{"formula": "Mg4Ir2SnSi", "sg": "P-6m2", "xc": "DFT (r2SCAN)", "colour CIELAB (L*)": 76, "colour CIELAB (a*)": 0.00, "colour CIELAB (b*)": 6, "colour CIELAB (C*)": 6}
{"formula": "CoRuGa2", "sg": "P4/mmm", "xc": "DFT (r2SCAN)", "colour CIELAB (L*)": 77, "colour CIELAB (a*)": 1, "colour CIELAB (b*)": 5, "colour CIELAB (C*)": 6}
{"formula": "Mg4PdRh", "sg": "P4/mmm, tetragonal", "xc": "DFT (r2SCAN)", "colour CIELAB (L*)": 77, "colour CIELAB (a*)": 13, "colour CIELAB (b*)": 3, "colour CIELAB (C*)": 14}
{"formula": "PdAu2Zn8", "sg": "Imm2", "xc": "DFT (r2SCAN)", "colour CIELAB (L*)": 87, "colour CIELAB (a*)": 1, "colour CIELAB (b*)": 0.00, "colour CIELAB (C*)": 1}
{"formula": "CaLaNiZn", "sg": "Amm2, orthorhombic", "xc": "DFT (r2SCAN)", "colour CIELAB (L*)": 81, "colour CIELAB (a*)": 0.00, "colour CIELAB (b*)": 3, "colour CIELAB (C*)": 3}
{"formula": "SrCaIrAl", "sg": "R3m", "xc": "r²SCAN+rVV10", "colour CIELAB (L*)": 72, "colour CIELAB (a*)": -2, "colour CIELAB (b*)": -8, "colour CIELAB (C*)": 9}
{"formula": "Ta3VRu2", "sg": "P4/mmm", "xc": "DFT (r2SCAN)", "colour CIELAB (L*)": 79, "colour CIELAB (a*)": 1, "colour CIELAB (b*)": 2, "colour CIELAB (C*)": 2}
{"formula": "Ni5Sn3Sr", "sg": "Cmcm, orthorhombic", "xc": "DFT (r2SCAN)", "colour CIELAB (L*)": 77, "colour CIELAB (a*)": 1, "colour CIELAB (b*)": 8, "colour CIELAB (C*)": 8}